Calculations on monoclinic ordered MgHf₀.₅Zr₁.₅N₃ (C2/m) with r²SCAN yield an electrons per atom (filled shells, Hf 5d) of 2.2, a band centre from the Fermi level (filled shells, Hf 5d) of -4.79 eV, an electrons per atom (filled shells, Zr 4d) of 2.3, a band centre from the Fermi level (filled shells, Zr 4d) of -4.60 eV, an electrons per atom (filled shells, N 2p) of 4.4 and a band centre from the Fermi level (filled shells, N 2p) of -4.67 eV.

Calculations on triclinic Rb₂W₂O₃(O₂)₄·3H₂O (P1̄) with r²SCAN yield an electrons per atom (filled shells, Rb 4p) of 6.0, a band centre from the valence band top (filled shells, Rb 4p) of -9.14 eV, an electrons per atom (filled shells, W 5d) of 3.0, a band centre from the valence band top (filled shells, W 5d) of -4.67 eV, an electrons per atom (filled shells, O 2p) of 4.6 and a band centre from the valence band top (filled shells, O 2p) of -3.83 eV.

With r²SCAN, we obtain for orthorhombic ScInGe (Cmcm) an electrons per atom (filled shells, Sc 3d) of 1.9, a band centre from the Fermi level (filled shells, Sc 3d) of -1.90 eV, an electrons per atom (filled shells, In 5s) of 1.1, a band centre from the Fermi level (filled shells, In 5s) of -6.03 eV, an electrons per atom (filled shells, In 5p) of 2.1 and a band centre from the Fermi level (filled shells, In 5p) of -4.18 eV.

With r2SCAN+U, we obtain for triclinic CaZnMn(AsO₄)₂(OH)·H₂O (P1) an electrons per atom (filled shells, Zn 3d) of 9.9, a band centre from the valence band top (filled shells, Zn 3d) of -4.26 eV, an electrons per atom (filled shells, Mn 3d) of 4.9, a band centre from the valence band top (filled shells, Mn 3d) of -3.59 eV, an electrons per atom (filled shells, H 1s) of 0.3 and a band centre from the valence band top (filled shells, H 1s) of -7.66 eV.

Calculations on hexagonal LaYPd₄In₂ (P6̄m2) with r²SCAN yield an electrons per atom (filled shells, La 5d) of 2.0, a band centre from the Fermi level (filled shells, La 5d) of -2.39 eV, an electrons per atom (filled shells, La 4f) of 0.2, a band centre from the Fermi level (filled shells, La 4f) of -2.31 eV, an electrons per atom (filled shells, Y 4d) of 1.9 and a band centre from the Fermi level (filled shells, Y 4d) of -2.52 eV.

Calculations on Pb2GeS4 (P21/c) with r2SCAN+rVV10 yield an electrons per atom (filled shells, S 3p) of 4.6 and a band centre from the valence band top (filled shells, S 3p) of -2.09 eV.

Calculations on orthorhombic BaGd₂Se₄ (Pnma) with r2SCAN+rVV10 yield an electrons per atom (filled shells, Ba 5p) of 6.0, a band centre from the valence band top (filled shells, Ba 5p) of -12.47 eV, an electrons per atom (filled shells, Gd 5d) of 1.8, an electrons per atom (filled shells, Gd 4f) of 7.1, a band centre from the valence band top (filled shells, Gd 4f) of -4.53 eV and an electrons per atom (filled shells, Se 4p) of 4.9.

With r2SCAN+U, we obtain for orthorhombic TlCo₂PaO₆ (Cmcm) an electrons per atom (filled shells, Pa 6d) of 1.6, a band centre from the valence band top (filled shells, Pa 6d) of -3.16 eV, an electrons per atom (filled shells, Pa 5f) of 1.5, a band centre from the valence band top (filled shells, Pa 5f) of -1.79 eV, an electrons per atom (filled shells, O 2p) of 4.8 and a band centre from the valence band top (filled shells, O 2p) of -2.16 eV.

With r²SCAN, we obtain for orthorhombic Mg₂NiCuGe₂ (Ibam) an electrons per atom (filled shells, Ni 3d) of 8.9, a band centre from the Fermi level (filled shells, Ni 3d) of -2.06 eV, an electrons per atom (filled shells, Cu 3d) of 9.7, a band centre from the Fermi level (filled shells, Cu 3d) of -3.59 eV, an electrons per atom (filled shells, Ge 4s) of 1.6 and a band centre from the Fermi level (filled shells, Ge 4s) of -8.97 eV.

Calculations on Mg8Ir2Pd (Immm) with r²SCAN yield an electrons per atom (filled shells, Ir 5d) of 8.9, a band centre from the Fermi level (filled shells, Ir 5d) of -2.25 eV, an electrons per atom (filled shells, Pd 4d) of 9.7 and a band centre from the Fermi level (filled shells, Pd 4d) of -3.21 eV.

With r2SCAN+rVV10, we obtain for rhombohedral InSn₃I₈ (R3̄m) an electrons per atom (filled shells, In 5s) of 1.5, a band centre from the Fermi level (filled shells, In 5s) of -4.37 eV, an electrons per atom (filled shells, In 5p) of 1.4, an electrons per atom (filled shells, Sn 5s) of 2.0, a band centre from the Fermi level (filled shells, Sn 5s) of -6.19 eV and an electrons per atom (filled shells, Sn 5p) of 1.7.

With r²SCAN, we obtain for rhombohedral K₇Nb(SO₄)₆ (R3̄) an electrons per atom (filled shells, K 3p) of 6.0, a band centre from the valence band top (filled shells, K 3p) of -10.72 eV, an electrons per atom (filled shells, Nb 4d) of 2.6, a band centre from the valence band top (filled shells, Nb 4d) of -4.76 eV, an electrons per atom (filled shells, S 3p) of 1.2 and a band centre from the valence band top (filled shells, S 3p) of -5.72 eV.

Calculations on La2TiZnAs2O2 (P-4m2) with r²SCAN yield an electrons per atom (filled shells, O 2p) of 4.7 and a band centre from the Fermi level (filled shells, O 2p) of -4.72 eV.

With r²SCAN, we obtain for tetragonal Zr₅TaGe₄ (P4/m) an electrons per atom (filled shells, Zr 4d) of 3.1, a band centre from the Fermi level (filled shells, Zr 4d) of -1.86 eV, an electrons per atom (filled shells, Ta 5d) of 4.0, a band centre from the Fermi level (filled shells, Ta 5d) of -1.59 eV, an electrons per atom (filled shells, Ge 4s) of 1.3 and a band centre from the Fermi level (filled shells, Ge 4s) of -9.14 eV.

With r2SCAN+rVV10, we obtain for triclinic C₂₀H₁₂FIO₂S (P1̄) an electrons per atom (filled shells, C 2p) of 2.8, a band centre from the valence band top (filled shells, C 2p) of -5.11 eV, an electrons per atom (filled shells, H 1s) of 0.7, a band centre from the valence band top (filled shells, H 1s) of -6.20 eV, an electrons per atom (filled shells, O 2p) of 4.4 and a band centre from the valence band top (filled shells, O 2p) of -4.37 eV.

Calculations on orthorhombic ordered Ta₀.₅Nb₀.₅Mo₃ (Amm2) with r²SCAN yield an electrons per atom (filled shells, Ta 5d) of 3.9, a band centre from the Fermi level (filled shells, Ta 5d) of -2.42 eV, an electrons per atom (filled shells, Nb 4d) of 4.2, a band centre from the Fermi level (filled shells, Nb 4d) of -2.43 eV, an electrons per atom (filled shells, Mo 4d) of 5.2 and a band centre from the Fermi level (filled shells, Mo 4d) of -2.61 eV.

Calculations on triclinic KHgCo₂Cl₈ (P1̄) with r2SCAN+U+rVV10 yield an electrons per atom (filled shells, Cl 3p) of 5.6 and a band centre from the valence band top (filled shells, Cl 3p) of -1.94 eV.

Calculations on PbSn3Cl8 (Pm-3m) with r2SCAN+rVV10 yield an electrons per atom (filled shells, Pb 6s) of 2.0, a band centre from the valence band top (filled shells, Pb 6s) of -6.37 eV, an electrons per atom (filled shells, Pb 6p) of 1.2, an electrons per atom (filled shells, Sn 5s) of 2.0, a band centre from the valence band top (filled shells, Sn 5s) of -4.42 eV and an electrons per atom (filled shells, Sn 5p) of 1.2.

With r²SCAN, we obtain for Ca4Ni3In16 (P4/mmm) an electrons per atom (filled shells, Ni 3d) of 8.9, a band centre from the Fermi level (filled shells, Ni 3d) of -1.93 eV, an electrons per atom (filled shells, In 5s) of 1.2, a band centre from the Fermi level (filled shells, In 5s) of -5.56 eV, an electrons per atom (filled shells, In 5p) of 2.2 and a band centre from the Fermi level (filled shells, In 5p) of -3.06 eV.

Calculations on rhombohedral SnSb₆Te₁₀ (R3̄m) with r2SCAN+rVV10 yield an electrons per atom (filled shells, Te 5s) of 1.9, a band centre from the valence band top (filled shells, Te 5s) of -11.46 eV, an electrons per atom (filled shells, Te 5p) of 4.3 and a band centre from the valence band top (filled shells, Te 5p) of -2.96 eV.

With r²SCAN, we obtain for orthorhombic Na₃AgH₄ (Pmn2₁) an electrons per atom (filled shells, Ag 4d) of 9.8, a band centre from the valence band top (filled shells, Ag 4d) of -3.35 eV, an electrons per atom (filled shells, H 1s) of 1.5 and a band centre from the valence band top (filled shells, H 1s) of -2.49 eV.

Calculations on monoclinic Y₂O(CN₂)₂ (C2/c) with r²SCAN yield an electrons per atom (filled shells, Y 4d) of 1.2, a band centre from the valence band top (filled shells, Y 4d) of -3.19 eV, an electrons per atom (filled shells, C 2p) of 1.9, a band centre from the valence band top (filled shells, C 2p) of -5.03 eV, an electrons per atom (filled shells, O 2p) of 4.9 and a band centre from the valence band top (filled shells, O 2p) of -2.08 eV.

With r²SCAN, we obtain for monoclinic LaCoC (P2₁/c) an electrons per atom (filled shells, La 5d) of 2.2, a band centre from the Fermi level (filled shells, La 5d) of -2.76 eV, an electrons per atom (filled shells, La 4f) of 0.2, a band centre from the Fermi level (filled shells, La 4f) of -2.05 eV, an electrons per atom (filled shells, Co 3d) of 7.7 and a band centre from the Fermi level (filled shells, Co 3d) of -2.43 eV.

Calculations on tetragonal Mn₇SnN₂ (P4/mmm) with r²SCAN yield an electrons per atom (filled shells, Mn 3d) of 5.6, a band centre from the Fermi level (filled shells, Mn 3d) of -3.28 eV, an electrons per atom (filled shells, Sn 5s) of 1.6, a band centre from the Fermi level (filled shells, Sn 5s) of -8.37 eV, an electrons per atom (filled shells, Sn 5p) of 3.5 and a band centre from the Fermi level (filled shells, Sn 5p) of -3.54 eV.